r²SCAN gives tetragonal ScPd6In [No. 123] an electric field gradient V_zz at Sc of -0.11 ×10²¹ V/m², a Sc-site field-gradient asymmetry parameter of 0.00, a modulus of the scandium nuclear quadrupole coupling e²Qq/h of 0.596 MHz, a highest pure quadrupole resonance frequency of scandium of 0.128 MHz and an electric field gradient V_zz at In of -0.01 ×10²¹ V/m². r²SCAN+rVV10 gives PbCl2-type BaBrCl [Pnma] a phonon free energy at 50 K of 18 meV atom⁻¹, a phonon free energy at 100 K of 10 meV atom⁻¹, a phonon free energy at 200 K of -20 meV atom⁻¹, a phonon free energy at 298 K of -62 meV atom⁻¹, a phonon free energy at 600 K of -234 meV atom⁻¹ and a phonon free energy at 1000 K of -523 meV atom⁻¹. r²SCAN+rVV10 gives C14H18CuN4O14 [P-1] an elastic stiffness C45 of 6.1 GPa, an elastic stiffness C46 of 1.9 GPa and an elastic stiffness C56 of 2.0 GPa. r²SCAN predicts that tetragonal Sr2Ir4GaGe3 [No. 115] has an average Sr Bader charge of 1.41 e, an average Ir Bader charge of -1.06 e, an average Ga Bader charge of 0.55 e and an average Ge Bader charge of 0.30 e. r²SCAN with HSE06 band edges gives a Eu_Ag center in orthorhombic BaAgScS3 [No. 62] (in the growth environment that most promotes this defect) (remark: further charges may be stable) an E_f(q = +1, E_F = E_VBM) of 2.02 eV. r²SCAN gives orthorhombic Ce2Ni2Zn [No. 71] a Ce 5d partial density of states at the Fermi level per eV per Ce atom of 0.63, a Ce 4f partial density of states at the Fermi level per eV per Ce atom of 1.94, a Ni 3d partial density of states at the Fermi level per eV per Ni atom of 0.34 and a Zn 3d partial density of states at the Fermi level per eV per Zn atom of 0.014. r²SCAN gives tetragonal VIr3Ga2 [No. 123] an elastic stiffness C11 of 450 GPa, an elastic stiffness C12 of 105 GPa, an elastic stiffness C13 of 216 GPa, an elastic stiffness C33 of 318 GPa, an elastic stiffness C44 of 119 GPa and an elastic stiffness C66 of 90.9 GPa. r²SCAN+U gives BaCo2Sn2O7 [C2/m] (at 300 K) a phonon thermal conductivity of 3.7 W/(m·K), a phonon thermal conductivity of the isotopically pure crystal of 3.7 W/(m·K), a κ_lat (grain size 100 nm) of 2.8 W/(m·K), a lattice heat diffusivity of 1.4 mm²/s, a C_V of 2.71 MJ/(m³ K) and an anharmonic phonon linewidth as a percentage of phonon frequency (weighted by heat capacity) of 4.6.